DFT results

* rhombohedral GaAl6P6Sb [R3m, no. 160]: PET-OMAD-S (machine-learned potential) unit cell volume (hexagonal axes) 901.2 Å³, number of formula units Z 3
* trigonal ReMoS3Te [P3m1, no. 156]: vdW-DF3-opt1 unit cell volume (6 atoms) 114.0 Å³